First-principles data

Q: What does DFT (PBEsol) give for monoclinic N4 Ru1 Ti1 Zr2 (P2_1/m, no. 11)?
A: The unit-cell volume is 168.5 Å³ and the number of atoms in the cell is 16.

Task: estimate the r2SCAN meta-GGA result for rhombohedral Al3 Er2 Pd1 (R-3m, no. 166).
Answer: unit-cell volume (hexagonal axes, Z = 3) 342.0 Å³

Task: estimate the r2SCAN meta-GGA result for orthorhombic C1 K1 N1 (Pmmn, no. 59).
Answer: unit cell volume (Z = 2) 135.4 Å³

Task: estimate the DFT (PBEsol) result for hexagonal Sb3 Sc2 Zr3 (P6_3/mcm, no. 193).
Answer: conventional cell volume 344.6 Å³, number of atoms in the cell 16 and volume per atom 21.54 Å³

Task: estimate the r2SCAN meta-GGA result for trigonal Be1 La1 Mg1 N4 P1 (P3_1, no. 144).
Answer: unit cell volume (24 atoms) 270.2 Å³

Q: What does PET-OMat-S (machine-learned potential) give for Cd4Te3Se (P-43m)?
A: The cell volume is 277.6 Å³ and the number of formula units Z is 1.

Q: What does SevenNet-0 (machine-learned potential) give for Ti3CoS6 (R-3)?
A: The unit-cell volume (hexagonal axes, Z = 3) is 497.9 Å³.

Q: What does r2SCAN meta-GGA give for orthorhombic Cu1 S2 Tm1 (Pnma, no. 62)?
A: The unit-cell volume is 319.0 Å³ and the number of formula units Z is 4.

Task: estimate the r2SCAN meta-GGA result for rhombohedral Sc2 Se1 Sn1 Te3 (R3m, no. 160).
Answer: cell volume V (hexagonal axes) 636.1 Å³ and number of atoms in the cell 21

Q: What does DFT-LDA give for hexagonal B1 Ga1 N1 P1 (P-6m2, no. 187)?
A: The conventional cell volume (4 atoms) is 58.70 Å³.

Task: estimate the r2SCAN meta-GGA result for Ti5Pt3O (P63/mcm).
Answer: conventional cell volume 259.2 Å³ and number of atoms in the cell 18

Q: What does r²SCANh give for monoclinic Lu1 Mo1 O4 (P2/c, no. 13)?
A: The cell volume (Z = 2) is 139.2 Å³ and the volume per atom is 11.60 Å³.

Q: What does DFT (PBEsol) give for cubic Sb2 Zn1 (Pa-3, no. 205)?
A: The unit-cell volume is 287.4 Å³, the number of formula units Z is 4 and the volume per atom is 23.95 Å³.

Q: What does HSE06+D3 give for orthorhombic Lu2 O5 Ti1 (Cmcm, no. 63)?
A: The conventional cell volume (Z = 4) is 435.5 Å³.

Q: What does r²SCAN+rVV10 give for hexagonal Mo1 Te2 (P-6m2, no. 187)?
A: The volume of the conventional unit cell (Z = 1) is 85.08 Å³.

Task: estimate the r2SCAN meta-GGA result for triclinic Co1 In2 La6 N1 (P-1, no. 2).
Answer: unit cell volume (Z = 1) 292.9 Å³

Q: What does r2SCAN meta-GGA give for trigonal N4 Ru2 Ti1 V1 (P3m1, no. 156)?
A: The unit-cell volume (8 atoms) is 77.44 Å³.

Q: What does PET-OMAD-S (machine-learned potential) give for hexagonal K3 P1 (P6_3/mmc, no. 194)?
A: The conventional cell volume is 273.1 Å³ and the number of atoms in the cell is 8.

Q: What does r2SCAN meta-GGA give for orthorhombic Ge4 La2 Pd4 Sr1 (Immm, no. 71)?
A: The cell volume is 474.5 Å³ and the number of atoms in the cell is 22.

Task: estimate the PET-OMat-S (machine-learned potential) result for Ta2Te3 (P21/m) (remark: doubtful: it relaxed to a cell whose proportions differ from the given one's by over 8%).
Answer: cell volume 293.6 Å³ and number of formula units Z 2

Task: estimate the SevenNet-0 (machine-learned potential) result for D019 MoCo3 (P63/mmc).
Answer: unit cell volume (8 atoms) 92.58 Å³

Task: estimate the PET-MAD-S 1.6 (machine-learned potential) result for rhombohedral Cu6 Ge1 (R-3m, no. 166).
Answer: unit cell volume (hexagonal axes, 21 atoms) 251.6 Å³ and volume per atom 11.98 Å³

Q: What does r2SCAN meta-GGA give for tetragonal As4 Ge1 Mg2 Sn1 (I-4, no. 82)?
A: The volume of the conventional unit cell is 417.6 Å³ and the number of formula units Z is 2.

Q: What does HSE06 hybrid DFT give for tetragonal Ag1 Ga2 Li1 Se4 (I-4, no. 82)?
A: The volume of the conventional unit cell (Z = 2) is 388.5 Å³.